DFT results

With PBE+U, we obtain for orthorhombic Mg7Se8Zn (Cmmm) a unit cell volume of 663.4 Å³ and a number of formula units Z of 2.
Calculations on triclinic C12H14CdN4O6 (P-1) with r2SCAN+rVV10 yield a unit cell volume (Z = 2) of 704.5 Å³ and a volume per atom of 9.520 Å³.